Calculated properties

According to r²SCAN+rVV10, O14 S2 Sb2 Te1 (#12) has a net magnetization of 0.00 μB/atom.